Q: What does r2SCAN give for rhombohedral Ag2GaBi (R-3m)?
A: The wavelength of the reflectance dip is 420 nm and the reflectivity at the dip is 55 %.

Q: What does r2SCAN give for monoclinic TiCr2P3 (Pm)?
A: The DOS(E_F) is 0.49 per eV per atom.

Task: estimate the r2SCAN+rVV10 result for rhombohedral Ga2O3(0001)/rhombohedral ZnGeO3(0001).
Answer: work of separation 2.09 J/m^2, d_min (film–substrate) 2.14 Å and interfacial dipole shift 0.61 eV

Q: What does r2SCAN+U+rVV10 give for tetragonal Rb2WOCl5 (I4mm)?
A: The mean atoms-in-molecules (AIM) charge on Rb is 0.88 e, the mean atoms-in-molecules (AIM) charge on W is 2.46 e, the mean atoms-in-molecules (AIM) charge on O is -0.92 e and the mean atoms-in-molecules (AIM) charge on Cl is -0.66 e.

Q: What does PET-OMat-S (machine-learned potential) give for monoclinic wolframite-type CuWO4 (P2/c) (remark: not the ground state)?
A: The lowest Γ-point phonon frequency excluding acoustic modes (imaginary reported as negative) is 94.03 cm-1.

Q: What does r2SCAN+U shifted to the HSE06 gap give for α-MnMoO4-type chromium vanadate?
A: The n (λ = 589 nm, E at 30° to c) is 2.25, the n_b(589 nm) is 2.37 and the n(589 nm) at 47° from the a axis is 2.39.

Task: estimate the HSE06 result for BiCo4O8 (C2/m).
Answer: max. abs. magnetic moment per Co atom (within atomic spheres) 0.96 Bohr magnetons

Task: estimate the r2SCAN+rVV10 result for Fm-3m Ag(111) on P63/mmc ScAl3C3(0001) (remark: this method failed a lab check: work of separation).
Answer: work of separation 1.35 J/m^2

Q: What does r2SCAN+rVV10 give for Li2TeCl6 (P-31m)?
A: The energy offset between the first and second valence bands is 1.09 eV.

Q: What does WC give for Ca4Bi2O (I4/mmm) (+1.5% uniaxial strain along [100], other dimensions held)?
A: The hole effective mass (harmonic mean over directions) is 0.170 m₀, the energy difference ΔE with respect to the unstrained lattice is 1.827 meV atom⁻¹ and the uniaxial stress (+ tensile, − compressive) is 1.473 GPa.

Q: What does r2SCAN give for monoclinic Sr6AlIr2O12 (C2/m) (T = 600 K)?
A: The percentage ratio of third-order to harmonic forces under classical thermal sampling is 22 and the percentage of the inverse lifetime of heat-carrying phonons due to four-phonon collisions is 16.

Q: What does r2SCAN give for trigonal Y2Mg3Pd4 (P-3m1)?
A: The real part of the relative permittivity at 633 nm is -5.5 and the imaginary part of the dielectric function at 633 nm is 7.3.

Task: estimate the r2SCAN+rVV10 result for Tl2LaP2S7 (C2/m) (remark: has imaginary modes; without LO-TO splitting).
Answer: top zone-centre optical mode 621 cm-1

Task: estimate the Stillinger-Weber (force field) result for monoclinic Cd3Hg3SSe5 (Cm).
Answer: Hill shear modulus 25.63 GPa, VRH Young's modulus 66.37 GPa, Poisson's ratio (Voigt–Reuss–Hill average) 0.295, longitudinal sound velocity v_l (polycrystalline) 3.573 km s⁻¹, transverse acoustic velocity v_T in polycrystalline form 1.928 km s⁻¹ and elastic Debye temperature θ_D 212.5 K

Q: What does HSE06 with spin–orbit coupling give for holes in trigonal ZnPtTeO6 (P-31c)?
A: The thermoelectric power at 900 K and a carrier density of 1e+18 cm⁻³ is 846 μV K⁻¹, the thermoelectric power at 900 K and a carrier density of 1e+19 cm⁻³ is 648 μV K⁻¹, the thermoelectric power at 900 K and a carrier density of 1e+20 cm⁻³ is 449 μV K⁻¹ and the thermoelectric power at 900 K and a carrier density of 1e+21 cm⁻³ is 249 μV K⁻¹.

Task: estimate the r2SCAN result for hexagonal Nb4InGaC2 (P-6m2).
Answer: elastic shear modulus 108 GPa, modulus of elasticity 268 GPa, Poisson's ratio 0.25, crystallographic density D_x 7.95 g/cm^3, modulus of hydrostatic compression 178 GPa and universal anisotropy 0.18

Task: estimate the r2SCAN result for tetragonal manganese borohydride (P-4n2).
Answer: mean atoms-in-molecules (AIM) charge on Mn 1.39 e, mean atoms-in-molecules (AIM) charge on B 1.77 e and mean atoms-in-molecules (AIM) charge on H -0.62 e

Q: What does r2SCAN give for monoclinic Pt3Cu2Zn4 (C2/m)?
A: The DOS(E_F) is 0.29 per eV per atom.

Q: What does r2SCAN+rVV10 give for Ba2TiS4 (Pnma) (at 300 K)?
A: The median mean free path (MFP) of heat-conducting phonons is 3.7 nm, the median v_g of heat-carrying phonons is 1.8 km s⁻¹ and the median phonon scattering time for heat-carrying modes is 2.0 ps.

Q: What does r2SCAN+rVV10 give for monoclinic RbYGeS3 (P21/m)?
A: The E_above_hull is 48 meV atom⁻¹, the atomization energy per atom is 4.62 eV/atom and the crystallographic density D_x is 3.44 g/cm^3.

Q: What does r2SCAN give for Cs3NaBe2H8 (P-3m1)?
A: The energy offset between the first and second valence bands is 0.04 eV.

Task: estimate the r2SCAN with HSE06 band edges result for Mg on Y's site in orthorhombic YF3 (Pnma) (remark: further charges may be stable).
Answer: zero-phonon line for electron capture in charge state 0 7.67 eV, E_rel (e⁻ capture at q = 0) 2.73 eV, avg. phonon energy (e⁻ capture at q = 0) 55 meV, lower limit of the Huang-Rhys parameter for electron capture at q = 0 50.0, classical NMP barrier (e⁻ capture, initial charge state 0) 2.23 eV and luminescence peak if a centre of charge 0 captures an electron radiatively 4.94 eV

Q: What does Boltzmann equation in r2SCAN+rVV10, with Se's mass set to 127.6 give for chalcopyrite AgAlSe2 (I-42d) (temperature: 300, grain: 20, mass of: Se, mass: 127.6)?
A: The average lattice thermal conductivity at 300 K for a grain size of 20 nm (BTE, r2SCAN, atomic mass of one element modified) is 0.53 W/mK.

Task: estimate the r2SCAN with spin–orbit coupling result for orthorhombic LiBi3O4Br2 (Amm2).
Answer: r2SCAN-calculated gap including spin-orbit effects 2.31 eV